r2SCAN predicts that ScNbS2 in P21/m has a crystal density of 4.97 g/cc, an E_coh per atom of 5.64 eV atom⁻¹ and a D(E_F) of 0.36 per eV per atom.

r2SCAN gives MnFePt2 in I4/mmm a crystal density of 14.54 g/cc, an E_coh per atom of 5.34 eV atom⁻¹ and a D(E_F) of 0.379 per eV per atom.

r²SCAN+rVV10 predicts that Bi2CdSr in I4/mmm has a crystal density of 8.29 g/cc, an energy above the convex hull of competing phases of -17 meV/atom, an E_coh per atom of 2.69 eV atom⁻¹ and a D(E_F) of 0.19 per eV per atom. As measured, Bi2CdSr (I4/mmm) has a density of 8.35 g/cm³ (SrZnBi2 type, single crystal, X-ray density, X-ray diffraction).

r²SCAN+rVV10 predicts that ThSr2P2 in R-3m has a crystal density of 4.70 g/cc, an energy above the convex hull of competing phases of 35 meV/atom, an E_coh per atom of 4.78 eV atom⁻¹ and a D(E_F) of 0.46 per eV per atom.

r²SCAN+rVV10 predicts that Mn2SrAs2 in P-3m1 has a crystal density of 5.04 g/cc, an energy above the convex hull of competing phases of -123 meV/atom and an E_coh per atom of 3.92 eV atom⁻¹.

r²SCAN+rVV10 predicts that Bi2SrO4 in R-3m has a crystal density of 7.08 g/cc, an energy above the convex hull of competing phases of 72 meV/atom and an E_coh per atom of 4.47 eV atom⁻¹. Measurements on Bi2SrO4 (C2/m) find a density of 7.392 g/cm³ (from XRD lattice parameters).

r2SCAN gives Pd4P in P-421c a crystal density of 10.36 g/cc, an energy above the convex hull of competing phases of 6 meV/atom, an E_coh per atom of 4.38 eV atom⁻¹ and a D(E_F) of 0.53 per eV per atom. Experimentally, Pd4P (amorphous) has a density of 10.22 g/cm³.

r²SCAN+U predicts that ScCr2ZrF12 in P1 has a crystal density of 3.38 g/cc and an energy above the convex hull of competing phases of 43 meV/atom.

r²SCAN+D4 predicts that HCl3O5 in P1 has a crystal density of 1.95 g/cc.

r²SCAN+rVV10 predicts that Rb3Pt2Sc3S10 in Cm has a crystal density of 4.08 g/cc and an E_coh per atom of 4.70 eV atom⁻¹.

r²SCAN+U predicts that PbCo2H3O10P2 in P-1 has a crystal density of 5.00 g/cc and an energy above the convex hull of competing phases of -2 meV/atom.

r2SCAN predicts that Ti2Hf in P6/mmm has a crystal density of 7.91 g/cc, an energy above the convex hull of competing phases of -21 meV/atom and a D(E_F) of 0.57 per eV per atom.

LAK predicts that LiRb2P in Cmcm has a crystal density of 2.76 g/cc.

r2SCAN gives Al2Ba3Si2 in Immm a crystal density of 3.91 g/cc, an energy above the convex hull of competing phases of -21 meV/atom, an E_coh per atom of 3.69 eV atom⁻¹ and a D(E_F) of 0.39 per eV per atom.

r2SCAN predicts that copper difluoride in P21/c has a crystal density of 4.86 g/cc, an energy above the convex hull of competing phases of 18 meV/atom and an E_coh per atom of 3.70 eV atom⁻¹.

r²SCAN+rVV10 predicts that NiMnP in P4/nmm has a crystal density of 6.64 g/cc, an energy above the convex hull of competing phases of 17 meV/atom, an E_coh per atom of 4.61 eV atom⁻¹ and a D(E_F) of 0.44 per eV per atom.

r²SCAN+rVV10 gives stannous chlorofluoride in Pnma a crystal density of 4.16 g/cc, an energy above the convex hull of competing phases of 28 meV/atom and an E_coh per atom of 3.72 eV atom⁻¹.

r2SCAN gives MnTiAs2 in P-3m1 a crystal density of 6.02 g/cc, an energy above the convex hull of competing phases of -25 meV/atom, an E_coh per atom of 4.19 eV atom⁻¹ and a D(E_F) of 0.43 per eV per atom.

r2SCAN predicts that TiGa2Sr3O8 in P21 has a crystal density of 5.36 g/cc, an energy above the convex hull of competing phases of 18 meV/atom and an E_coh per atom of 5.64 eV atom⁻¹.

r2SCAN gives LiCaAl in Imma a crystal density of 1.78 g/cc, an energy above the convex hull of competing phases of 2 meV/atom, an E_coh per atom of 2.61 eV atom⁻¹ and a D(E_F) of 0.46 per eV per atom.

r2SCAN predicts that Mo2FeCsO8 in P-3m1 has a crystal density of 3.72 g/cc, an energy above the convex hull of competing phases of -7 meV/atom and an E_coh per atom of 5.37 eV atom⁻¹.

PBE predicts that Os4EuB4 in P42/nmc has a crystal density of 14.52 g/cc, an energy above the convex hull of competing phases of 154 meV/atom, an E_coh per atom of 6.89 eV atom⁻¹ and a D(E_F) of 1.00 per eV per atom.

PBE predicts that clinopyroxene CrNaGe2O6 has a crystal density of 4.41 g/cc, an energy above the convex hull of competing phases of 21 meV/atom and an E_coh per atom of 4.90 eV atom⁻¹.

r2SCAN gives CoMnLuSi2 in I-4m2 a crystal density of 7.74 g/cc, an energy above the convex hull of competing phases of 30 meV/atom, an E_coh per atom of 4.98 eV atom⁻¹ and a D(E_F) of 0.43 per eV per atom.

r2SCAN gives TcTi4Si3 in I4/mcm a crystal density of 5.27 g/cc, an energy above the convex hull of competing phases of 53 meV/atom, an E_coh per atom of 5.66 eV atom⁻¹ and a D(E_F) of 0.61 per eV per atom.

PBE gives CaGeB2O6 in R-3 a crystal density of 3.69 g/cc, an energy above the convex hull of competing phases of 13 meV/atom and an E_coh per atom of 6.07 eV atom⁻¹.

r²SCAN+rVV10 predicts that VLiF3 in P-31c has a crystal density of 3.64 g/cc, an energy above the convex hull of competing phases of 40 meV/atom and an E_coh per atom of 4.92 eV atom⁻¹.

PBE gives Ce2CoRh3 in R-3m a crystal density of 10.38 g/cc, an energy above the convex hull of competing phases of 6 meV/atom, an E_coh per atom of 5.75 eV atom⁻¹ and a D(E_F) of 1.66 per eV per atom.

r2SCAN predicts that UAl3C3 in P63/mmc has a crystal density of 6.72 g/cc, an energy above the convex hull of competing phases of -50 meV/atom, an E_coh per atom of 5.91 eV atom⁻¹ and a D(E_F) of 0.18 per eV per atom.

r2SCAN gives Al4MgCeC4 in P-3m1 a crystal density of 4.33 g/cc, an energy above the convex hull of competing phases of 7 meV/atom, an E_coh per atom of 5.34 eV atom⁻¹ and a D(E_F) of 0.15 per eV per atom.

PBE predicts that delta-YH2 in Fm-3m has a crystal density of 4.28 g/cc, an energy above the convex hull of competing phases of -26 meV/atom, an E_coh per atom of 3.62 eV atom⁻¹ and a D(E_F) of 0.23 per eV per atom. In the lab, it shows a density of 4.29 g/cm³ (fcc).

r2SCAN gives Rb4TiO4 in I-4 a crystal density of 3.64 g/cc, an energy above the convex hull of competing phases of 84 meV/atom and an E_coh per atom of 4.25 eV atom⁻¹.